Calculated properties

At the PBEsol level, Mn₂CrMgB₄ (space group Pmmm) shows a volume of the unit cell of 71.09 Å³, a number of formula units Z of 1 and a volume per atom of 8.886 Å³.